First-principles data

Compound & Symmetry & System & Theory & Remark & Result \\
\hline
Cd2HgZnSTe3 & Amm2 & - & GGA-PBEsol & - & formation enthalpy -0.33 eV/atom \\
CaTl3 & Pm-3m & - & r2SCAN meta-GGA & - & mean Bader atomic volume of calcium 15.4 Å3; mean Bader atomic volume of thallium 32.3 Å3 \\
alpha-As & - & gap: HSE06 & Meep, on r2SCAN+D4 & - & mask's best-focus shift between two pitches 14.2 nm; contrast of the reticle's dense line/space pattern 91.4 % \\
Sc3C & R-3m & (0001) face, Sc-terminated, with C beneath and, on the other side, Sc-terminated, with Sc and C beneath & r2SCAN meta-GGA & - & average surface formation energy 0.94 J/m^2; half the trace of the mean surface stress tensor (tensile positive) -0.1 N/m \\
BaMg2Sn2O7 & I4/mmm & - & r2SCAN meta-GGA & - & magnitude of the Mg quadrupole coupling constant 3.87 MHz; max. NQR freq. (Mg) 1.16 MHz; V_zz(Sn) -4.17 ×10²¹ V/m²; Sn-site field-gradient asymmetry parameter 0.00 \\
CsSr2BiO5 & Immm & - & r2SCAN meta-GGA & - & shortest Bi–O bond length 2.10 Å; shortest Sr–O bond length 2.44 Å; shortest Cs–O bond length 3.23 Å \\
LuNiAl4 & Cmcm & - & r2SCAN meta-GGA & - & Lu 5d partial density of states at the Fermi level per eV per Lu atom 0.50; Lu 4f partial density of states at the Fermi level per eV per Lu atom 0.003; Ni 3d partial density of states at the Fermi level per eV per Ni atom 0.25; Al 3p partial density of states at the Fermi level per eV per Al atom 0.20 \\
YPt2Ga3 & P6/mmm & - & PET-MAD-S 1.6 (machine-learned potential) & - & bulk modulus K 120 GPa \\
PVS4 & P-1 & - & rVV10 & - & unit-cell parameter a 3.313 Å; cell parameter along the b axis 6.015 Å; length of lattice vector c 6.544 Å \\
CuSc2NpO8 & C2/m & - & r2SCAN+U & - & energy above the hull (EAH) 119 meV atom⁻¹; ρ_calc 5.86 g/cc; E_form (SOC) -2.749 eV/atom \\
R-3m RbErO2(10-14) on P21/m PbTi3O7(001) & - & - & r2SCAN+rVV10 & - & work of separation 1.58 J/m^2; shortest interfacial contact distance 1.90 Å; interfacial dipole energy -3.55 eV \\
Ta13W3 & Amm2 & neutral H interstitial, 32-atom cell & r2SCAN+D3(BJ) & - & mean density of states in a window of roughly ±0.4 eV centred on E_F 1.016 states/eV per atom \\
MgZrPt6 & P4/mmm & - & r2SCAN meta-GGA & - & formation enthalpy -0.90 eV/atom \\
HfZrCO & R3m & - & r2SCAN meta-GGA & - & bulk modulus K 214 GPa \\
C8H21NO4Se & P-1 & - & r2SCAN+D3(BJ) & doubtful & hole eff. mass (directional harmonic avg.) 3.360 m0 \\
Co4Ga3Ge & R3 & - & r2SCAN meta-GGA & - & DOS at E_F 0.77 per eV per atom \\
CeFeSiN & P4/nmm & - & r2SCAN meta-GGA & - & V_zz(Fe) -2.49 ×10²¹ V/m²; Fe-site field-gradient asymmetry parameter 0.00; V_zz(Si) -0.36 ×10²¹ V/m²; Si-site field-gradient asymmetry parameter 0.00; V_zz(N) 0.15 ×10²¹ V/m²; N-site field-gradient asymmetry parameter 0.00 \\
Y2TaRh4Ge3 & P-4m2 & - & r2SCAN meta-GGA & - & optical dielectric constant (real part, 633 nm) 3.4; optical dielectric constant (imaginary part, 633 nm) 17 \\
half-Heusler YNiSb & - & +0.8% biaxial strain in the (001) plane & HSE06 hybrid DFT & - & calculated direct band gap 1.475 eV \\
sulvanite-type Cu3TaS4 & - & p-type transport & r2SCAN + spin-orbit coupling & - & thermoelectric power at 600 K and a carrier density of 1e+18 cm⁻³ 697 uV/K; thermoelectric power at 600 K and a carrier density of 1e+19 cm⁻³ 499 uV/K; thermoelectric power at 600 K and a carrier density of 1e+20 cm⁻³ 306 uV/K; thermoelectric power at 600 K and a carrier density of 1e+21 cm⁻³ 138 uV/K \\
HoBi & Fm-3m & - & r2SCAN+rVV10 & - & average Ho Bader charge 1.62 e; average Bi Bader charge -1.62 e \\
Pt5ZnBi & P4/mmm & - & r2SCAN meta-GGA & - & total DOS at the Fermi energy calculated with SOC 0.51 per eV per atom \\
LiSi2N3 & Imm2 & (100) face & r2SCAN meta-GGA & - & VBM depth below vacuum 6.41 eV \\
Li2CoNi6Ga3 & I4/mmm & - & r2SCAN meta-GGA & - & shear modulus μ 49 GPa; Young modulus 132 GPa \\